Calculated properties

Task: estimate the r²SCAN + spin-orbit coupling result for p-type conduction in alpha-cristobalite SiO2 (P4_12_12).
Answer: (S²σ/τ)_max at T = 300 K 13 ×10¹⁰ W/(m K² s), (S²σ/τ)_max at T = 600 K 34 ×10¹⁰ W/(m K² s) and (S²σ/τ)_max at T = 900 K 44 ×10¹⁰ W/(m K² s)

Q: What does AM05 give for HfZrSi (P4/nmm)?
A: The density of states within about 0.2 eV of the Fermi energy is 0.554 states/eV per atom.

Task: estimate the DFT-r2SCAN result for Mo5C3 (I4/mcm) (at a pressure of 4 GPa).
Answer: a-axis lattice constant 8.500 Å, c 5.045 Å, calculated density 9.399 g/cm^3, average nearest-neighbor distance 2.281 Å and mean C-site bond distance (CN = 10) 2.453 Å

Q: What does vdW-DF2 give for Ca2HfTiO6 (I4/m)?
A: The calculated bandgap energy is 2.81 eV.

Q: What does OFR2 give for Hf2NbC3 (P-3m1)?
A: The calculated bandgap energy is 0.00 eV.

Task: estimate the DFT-r2SCAN result for YCrO4F (C2/m).
Answer: ΔH_f -2.87 eV/atom

Task: estimate the r²SCAN+rVV10 result for TaS3 (C2/m) (at 600 kelvin) (remark: metallic, and in good metals electrons carry most of the heat; the lattice part leaves out scattering by electrons, so may be too high).
Answer: lattice component of thermal conductivity (κ_l) 3.7 W/m·K, k_L (no isotope scattering) 3.7 W/m·K, lattice thermal conductivity at a grain size of 100 nm 2.7 W/m·K, lattice thermal diffusivity 1.8 mm²/s, C_V 2.04 MJ/(m³ K) and anharmonic phonon linewidth as a percentage of phonon frequency (weighted by heat capacity) 2.2

Q: What does DFT-r2SCAN give for CaY4AgAlBi (P4/mbm)?
A: The bulk modulus K is 55 GPa.

Task: estimate the r²SCAN with HSE06 band edges result for K_{Ba} in NaBa4Sb3O12 (Im-3m) (at the chemical potential limit most favorable to the defect) (remark: further charges may be stable).
Answer: ΔE_f(q = +1) with the Fermi energy at the VBM 2.33 eV, ΔE_f(q = 0) with the Fermi energy at the VBM 1.72 eV and ΔE_f(q = -1) with the Fermi energy at the VBM 2.43 eV

Q: What does DFT-r2SCAN give for RbIn3Cr2O8(OH)6 (R-3m)?
A: The energy above hull (E_hull) is 1 meV per atom, the cohesion energy is 4.28 eV/atom and the calculated density is 3.96 g/cm^3.

Task: estimate the DFT-HSE06 result for Ca2RuGaN (P4/mmm).
Answer: density of states within about 0.2 eV of the Fermi energy 0.255 states/eV per atom, Voigt–Reuss–Hill shear modulus 51.38 GPa, modulus of elasticity (Hill average) 128.4 GPa, C11 145.5 GPa, C12 4.92 GPa and C13 48.27 GPa

Q: What does DFT-r2SCAN give for Sc6Ru5Al (Immm)?
A: The average Bader volume of Sc is 10.3 Å3, the average Bader volume of Ru is 23.8 Å3 and the average Bader volume of Al is 19.9 Å3.

Q: What does r²SCAN with HSE06 band edges give for As vacancy in CdSiAsP (Cc)?
A: The (2+/3+) charge transition level above the VBM is 0.04 eV, the (2+/3+) charge transition level below the CBM is 1.78 eV, the (+/2+) charge transition level above the VBM is 0.10 eV, the (+/2+) charge transition level below the CBM is 1.71 eV, the (0/+) charge transition level above the VBM is 0.63 eV and the (0/+) charge transition level below the CBM is 1.19 eV.

Q: What does optB88-vdW give for Se_{B} (7-fold site) in α-B (R-3m) (1 of 48 replaced) (remark: doubtful: it includes the strain energy of another functional's geometry)?
A: The substitution energy E_sub is 5.18 eV.

Task: estimate the r²SCAN+rVV10 result for hexagonal Na3Sb (P6_3/mmc).
Answer: energy above hull (E_hull) 0.0 meV per atom, cohesion energy 2.11 eV/atom, calculated density 2.75 g/cm^3 and E_form (SOC) -0.561 eV/atom
In experiments on it, the density is 2.67 g/cm³ (hexagonal, calculated density) and the formation enthalpy is -219.5 kJ/mol (298 K).

Q: What does r²SCAN+SOC give for TaNb8 (I4/mmm)?
A: The calculated bandgap energy is 0.00 eV.

Q: What does DFT-r2SCAN give for KNdW2O8 (I-4) (remark: 4f moments left out)?
A: The magnetic moment per atom is 0.00 Bohr magnetons per atom.

Task: estimate the r²SCAN+rVV10 result for Ba2HfTe4 (Pbam).
Answer: calculated density 6.09 g/cm^3, signed distance to the hull of all other phases (positive above) 74 meV per atom and cohesion energy 4.58 eV/atom

Q: What does DFT-r2SCAN give for FeGeOSe (Pca2_1)?
A: The zz component of the Fe electric-field-gradient tensor in its principal axis system is 11.8 ×10²¹ V/m², the Fe quadrupolar asymmetry parameter η_Q is 0.53, the zz component of the Ge electric-field-gradient tensor in its principal axis system is -12.7 ×10²¹ V/m², the Ge quadrupolar asymmetry parameter η_Q is 0.61, the magnitude of the Ge quadrupole coupling constant is 60.1 MHz and the highest zero-field quadrupole resonance frequency of the Ge nuclei is 9.70 MHz.

Task: estimate the DFT-r2SCAN result for CrSbF6 (R-3) (+3% [1-100]/[0001] shear strain) (remark: doubtful: it relaxed to a cell whose proportions differ from the given one's by over 8%).
Answer: wavenumber of the lowest-lying optical phonon at the Brillouin zone centre (negative if imaginary) 110.9 cm-1

Task: estimate the DFT-r2SCAN result for Pt12AuIn3 (P4/mmm).
Answer: volume per atom 16.1 Å3/atom

Task: estimate the DFT-r2SCAN result for CaYPt4 (F-43m).
Answer: ΔH_f -1.10 eV/atom

Task: estimate the DFT-r2SCAN result for CaPd4Bi2 (P4_2/mnm).
Answer: L* value 81, color coordinate a* 3, yellowness (b*) 9 and C* value in CIELAB color space 9

Q: What does DFT-r2SCAN give for MgTi3Ni4 (R-3m)?
A: The mean net atomic charge of Mg from Bader analysis is 1.56 e, the mean net atomic charge of Ti from Bader analysis is 1.35 e and the mean net atomic charge of Ni from Bader analysis is -1.40 e.